Simulation summary

formula & symmetry & functional & result \\
\hline
Cs$_2$CdMn$_2$S$_4$ & #134 & r²SCAN+rVV10 & unit cell volume 480.8 Å³; number of formula units Z 2; volume per atom 26.71 Å³ \\
L12 Ni3Pd & Pm-3m & WC & unit cell volume (Z = 1) 46.34 Å³ \\